Crystal & Symmetry & System & Method & Surface formation energy [J/m2] \\
\hline
tetragonal cuprous azide (CuN$_3$) & I4$_1$/amd, no. 141 & (110) facet & r2SCAN+rVV10 & 0.21 \\